formula; symmetry; theory; remark; result
Ta3Mo3Al2C4; #164; hybrid DFT (HSE06); -; "cell volume 151.9 Å³; number of formula units Z 1; volume per atom 12.66 Å³"
CuAl2PN4; #62; DFT (r2SCAN); -; "cell volume 325.8 Å³; number of formula units Z 4; volume per atom 10.18 Å³"
CaYGeH; P-6m2; DFT (PBEsol); -; "cell volume (Z = 1) 86.39 Å³; volume per atom 21.60 Å³"
Hf4SSe6Te; #8; rVV10; -; "cell volume 631.1 Å³; number of formula units Z 2"
ZrTiN2; #166; DFT (PBEsol); -; "cell volume (hexagonal axes) 127.0 Å³; number of formula units Z 3; volume per atom 10.59 Å³"
Ag4VWO8; F-43m; DFT (r2SCAN); -; "cell volume (Z = 4) 762.7 Å³; volume per atom 13.62 Å³"
Si3P4; #220; AM05; -; cell volume (Z = 4) 505.2 Å³
β′-MgAg; -; DFT (r2SCAN); -; cell volume (Z = 1) 36.09 Å³
Li15Gd2Cu3; #123; DFT (r2SCAN); -; "cell volume 402.8 Å³; number of formula units Z 1"
CoNiO2; #123; MACE-MPA-0 (machine-learned potential); not the ground state; cell volume (Z = 1) 39.53 Å³
PbLaFe2O6; Imm2; r2SCAN+U; -; "cell volume (Z = 2) 239.0 Å³; volume per atom 11.95 Å³"
VCrO2; R-3m; AM05; not the ground state; "cell volume (hexagonal axes) 121.9 Å³; number of formula units Z 3; volume per atom 10.16 Å³"